First-principles data

tetragonal In2Te2S (I4_1md) by r2SCAN+rVV10 and r2SCAN → conduction-band Fröhlich electron–phonon coupling constant 0.794, binding energy of the electron polaron 15 meV, electron polaron effective mass 0.27 m0, Fröhlich polaron coupling constant for holes 1.24, polaronic binding energy of a hole 24 meV, polaron mass for holes 0.64 m0